Simulation summary

Q: What does GGA-PBEsol give for Mg₂Hg₂ZnSe₅ (R3m, No. 160)?
A: The volume of the unit cell (hexagonal axes) is 796.0 Å³ and the number of formula units Z is 3.

Q: What does r²SCAN give for PtRh₂Zn (Cmmm, No. 65)?
A: The unit cell volume is 112.4 Å³, the number of formula units Z is 2 and the volume per atom is 14.04 Å³.

Task: estimate the MACE-MPA-0 (machine-learned potential) result for Na₂Te (P6₃/mmc, No. 194).
Answer: unit-cell volume 168.6 Å³ and number of formula units Z 2

Q: What does GGA-PBEsol give for BiSbTe₃ (Cc, No. 9)?
A: The cell volume V (Z = 4) is 643.9 Å³ and the volume per atom is 32.20 Å³.

Task: estimate the MACE-MPA-0+D3(BJ) (machine-learned potential) result for CO₂ (Ima2, No. 46).
Answer: volume of the conventional unit cell (24 atoms) 227.0 Å³ and volume per atom 9.457 Å³

Q: What does r²SCAN give for InGeI₃ (Cmcm, No. 63)?
A: The cell volume V (Z = 4) is 737.5 Å³.

Q: What does r²SCAN give for Mg₂HgZnS₄ (R3m, No. 160)?
A: The unit cell volume (hexagonal axes) is 543.2 Å³ and the number of formula units Z is 3.

Task: estimate the r²SCAN result for MgRhF₅ (C2/c, No. 15).
Answer: volume of the conventional unit cell (Z = 4) 359.2 Å³

Q: What does LDA give for InGa₂N₃ (P3m1, No. 156)?
A: The unit-cell volume is 75.20 Å³ and the number of formula units Z is 1.

Q: What does r2SCAN+rVV10 give for Sr₃GeCl₂ (Immm, No. 71)?
A: The unit-cell volume (Z = 2) is 368.0 Å³.

Q: What does r²SCAN give for RuNiCu₄ (P4/mmm, No. 123)?
A: The unit cell volume is 70.03 Å³ and the number of atoms in the cell is 6.

Q: What does LDA give for Na₂CuClBr₂ (P3m1, No. 156)?
A: The unit cell volume is 124.3 Å³ and the number of atoms in the cell is 6.